Calculated properties

crystal  symmetry  system  theory  result
CuYO<sub>3</sub>  Pbcm, #57  temperature: 600 K  DFT-r2SCAN  force from third-order IFCs as % of that from second-order IFCs at classical thermal displacements 21; percentage of the inverse lifetime of heat-carrying phonons due to four-phonon collisions 8; percentage of lattice thermal conductivity from wave-like tunnelling 10
MnNiP<sub>2</sub>O<sub>7</sub>  C2, #5  temperature: 300 K  r²SCAN+U  force from third-order IFCs as % of that from second-order IFCs at classical thermal displacements 13; percentage of lattice thermal conductivity from wave-like tunnelling 26
YMnTe3  P21/m  at 300 K  r²SCAN+rVV10  force from third-order IFCs as % of that from second-order IFCs at classical thermal displacements 22; percentage of the inverse lifetime of heat-carrying phonons due to four-phonon collisions 6; percentage of lattice thermal conductivity from wave-like tunnelling 9
Re<sub>3</sub>Ba<sub>5</sub>O<sub>15</sub>Cl  P6<sub>3</sub>cm, #185  temperature: 300 K  DFT-r2SCAN  force from third-order IFCs as % of that from second-order IFCs at classical thermal displacements 15; percentage of the inverse lifetime of heat-carrying phonons due to four-phonon collisions 15; percentage of lattice thermal conductivity from wave-like tunnelling 38